Simulation summary

DFT-r2SCAN predicts that CsCl-type YAg has a unit cell volume (Z = 1) of 47.64 Å³ and a volume per atom of 23.82 Å³.

DFT-PBEsol gives TiNb2TaO8 (Pm) a unit cell volume of 136.5 Å³ and a number of atoms in the cell of 12.

PET-OMat-S (machine-learned potential) predicts that In3 Na4 Rh1 Se8 (R-3m) has a unit cell volume (hexagonal axes) of 1153 Å³ and a number of atoms in the cell of 48.

r²SCANh gives Mg15 Ni1 P32 Sn16 (P-4) a conventional cell volume of 1581 Å³, a number of formula units Z of 1 and a volume per atom of 24.70 Å³.

DFT-HSE06 predicts that Al4 O8 Ti1 (C2/m) has a volume of the unit cell of 263.4 Å³ and a number of atoms in the cell of 26.

r²SCANh predicts that Ag1 Au3 In4 O8 (R-3m) has a unit cell volume (hexagonal axes) of 702.4 Å³ and a number of formula units Z of 3.

PET-OMat-S (machine-learned potential) predicts that Cu2 In4 P1 S4 Sb1 (C222) has a volume of the conventional unit cell of 592.1 Å³, a number of atoms in the cell of 24 and a volume per atom of 24.67 Å³.

DFT-r2SCAN gives Ge1 Rh1 Zn1 (P4/nmm) a conventional cell volume of 94.14 Å³ and a number of formula units Z of 2.

DFT-r2SCAN gives Co1 Ga1 Tb1 (Pnma) a unit cell volume of 211.8 Å³ and a number of atoms in the cell of 12.

r²SCAN+rVV10 gives Ca1 Cu2 Se4 Si1 (I-42m) a unit cell volume (16 atoms) of 361.8 Å³.

PET-MAD-S 1.6 (machine-learned potential) predicts that ordered Ge0.5Si3.5C (R3m) has a cell volume V (hexagonal axes) of 488.9 Å³, a number of atoms in the cell of 30 and a volume per atom of 16.30 Å³.

DFT-r2SCAN predicts that Ge3 S1 Sc5 (P6_3/mcm) has a conventional cell volume (18 atoms) of 344.3 Å³ and a volume per atom of 19.13 Å³.

AM05 predicts that Pd1 Rh1 Ti4 (P4/mmm) has a unit cell volume (Z = 1) of 91.02 Å³.

DFT-HSE06 gives In3GaSb2 (P-3m1) a unit-cell volume of 155.5 Å³ and a number of formula units Z of 1.

optPBE-vdW gives Ag3 Ga1 (Pm-3m) a volume of the conventional unit cell of 71.39 Å³ and a number of atoms in the cell of 4.

DFT-HSE06 gives C1 N1 Nb1 Ti1 (P4mm) a unit cell volume of 82.15 Å³ and a number of formula units Z of 2.